Computed values

cubic Er3PbB in Pm-3m by PET-OMat-S (machine-learned potential) -> shear modulus (Hill average) 55.26 GPa, Young's modulus (Hill average) 129.2 GPa, elastic constant C11 153.4 GPa, elastic constant C12 20.87 GPa, elastic constant C44 48.95 GPa, Poisson's ratio (Hill average) 0.169
SrNiAl2 in R-3m by MACE-MPA-0 (machine-learned potential) -> shear modulus (Hill average) 33.29 GPa, Young's modulus (Hill average) 84.39 GPa, elastic constant C11 140.8 GPa, elastic constant C12 39.09 GPa, elastic constant C13 25.54 GPa, elastic constant C33 95.40 GPa